| crystal | space group | method | unit cell volume (14 atoms) [Å³] |
|---|---|---|---|
| MgP2N4 | Pc | r²SCAN | 152.0 |